DFT results

Formula & Symmetry & Functional & Daylight transmittance at a film thickness of 10 nm [%] & Q_LSP (−ε′/ε″) at 633 nm & 633 nm reflectivity [%] & Reflectance contrast between polarisations at 633 nm [points] & Mean imaginary relative permittivity ε″ due to interband transitions in the 800–2500 nm range & Mean absorption cross section per unit volume of a small sphere in water at wavelengths from 700 to 1350 nm [μm² per μm³] \\
\hline
tetragonal NiSbO4 & No. 109 & r2SCAN & 80 & 0.00 & 9 & 11 & 11.0 & 15.1 \\